[r2SCAN meta-GGA] monoclinic C2 Ca1 Cs1 O6 (space group C2/c, no. 15): cell volume per atom = 16 Å³/atom